Simulation summary

crystal & symmetry & functional & result \\
\hline
HgSnYb & P6$_{3}$mc & HSE06 & volume of the unit cell 158.5 Å³; number of formula units Z 2; volume per atom 26.42 Å³ \\
cubic O$_{2}$Zr & - & r²SCAN & volume of the unit cell (12 atoms) 131.8 Å³ \\
La$_{2}$Mn$_{2}$O$_{3}$Se$_{2}$ & I4/mmm & r²SCAN & volume of the unit cell 323.5 Å³; number of atoms in the cell 18 \\
Nb$_{8}$Te$_{3}$ & R$\bar{3}$m & r²SCAN+rVV10 & volume of the unit cell (hexagonal axes, 33 atoms) 651.6 Å³ \\